Calculations on tetragonal CaPbMo2O8 (calcium lead molybdenum oxide) in I-4 with PET-OMAD-S (machine-learned potential) yield a cell volume per atom of 13.8 Å³ per atom.
Calculations on tetragonal YPt7Ge2 (yttrium platinum germanide) in I4/mmm with DFT-r2SCAN yield a cell volume per atom of 16.8 Å³ per atom.
Calculations on tetragonal MoRb2Cl4Br2 in I4/mmm with DFT-PBEsol yield a cell volume per atom of 28.5 Å³ per atom.
With r²SCAN+U, we obtain for triclinic AcPuO6H2 in P-1 a cell volume per atom of 12.7 Å³ per atom.